We ran DFT (r2SCAN) on CaPd8 in I4/mmm and found that its volume is 15.8 Å³/atom.